{"formula": "K4MgAs2", "sg": "R-3m", "xc": "r2SCAN+rVV10", "unit-cell volume (hexagonal axes, 21 atoms) [Å³]": 801.6, "volume per atom [Å³]": 38.17}
{"formula": "AlAsSiS", "sg": "P3m1, No. 156", "xc": "r2SCAN+D3(BJ)", "unit-cell volume [Å³]": 89.86, "number of atoms in the cell": 4}
{"formula": "Pb₇Sn", "sg": "P3m1, No. 156", "xc": "DFT-PBE", "unit-cell volume [Å³]": 345.1, "number of atoms in the cell": 8}
{"formula": "Cd₂TlPN₄", "sg": "Pmn2₁, No. 31", "xc": "PET-OMat-S (machine-learned potential)", "unit-cell volume (Z = 2) [Å³]": 229.9}
{"formula": "HfZr₃Ni₄Ge₄", "sg": "Pm, No. 6", "xc": "DFT (r2SCAN)", "unit-cell volume (12 atoms) [Å³]": 185.1}
{"formula": "Ga₂AlSb₃", "sg": "I4̄m2, No. 119", "xc": "PET-MAD-S 1.6 (machine-learned potential)", "unit-cell volume (Z = 2) [Å³]": 349.5}
{"formula": "Hf₂Ni₃CuIn₂", "sg": "P3m1, No. 156", "xc": "DFT (r2SCAN)", "unit-cell volume (8 atoms) [Å³]": 126.8, "volume per atom [Å³]": 15.85}
{"formula": "Al₂TeSe", "sg": "P6₃mc, No. 186", "xc": "r2SCAN+rVV10", "unit-cell volume [Å³]": 225.0, "number of formula units Z": 2}
{"formula": "Rb₃NiO₂", "sg": "P4₂/mnm, No. 136", "xc": "DFT-PBEsol", "unit-cell volume [Å³]": 282.1, "number of atoms in the cell": 12}
{"formula": "ZrTiS2Se2", "sg": "P3m1", "xc": "r2SCAN+rVV10", "unit-cell volume [Å³]": 273.9, "number of formula units Z": 2}
{"formula": "HoAl3", "sg": "R-3m", "xc": "DFT (r2SCAN)", "unit-cell volume (hexagonal axes, Z = 15) [Å³]": 1131}
{"formula": "Cs3SeO4F", "sg": "I4/mcm", "xc": "DFT (r2SCAN)", "unit-cell volume [Å³]": 809.3, "number of atoms in the cell": 36}
{"formula": "tetragonal SnP", "xc": "PET-MAD-S 1.6 (machine-learned potential)", "unit-cell volume (Z = 2) [Å³]": 89.46}
{"formula": "Ba₂GaGeAs", "sg": "Pmmn, No. 59", "xc": "r2SCAN+rVV10", "unit-cell volume [Å³]": 312.3, "number of formula units Z": 2, "volume per atom [Å³]": 31.23}
{"formula": "Sr₃In₂O₆", "sg": "I4/mmm, No. 139", "xc": "DFT-PBEsol", "unit-cell volume [Å³]": 343.7, "number of formula units Z": 2}
{"formula": "RbLiO", "sg": "Pnma, No. 62", "xc": "DFT (r2SCAN)", "unit-cell volume [Å³]": 202.3, "number of formula units Z": 4, "volume per atom [Å³]": 16.86}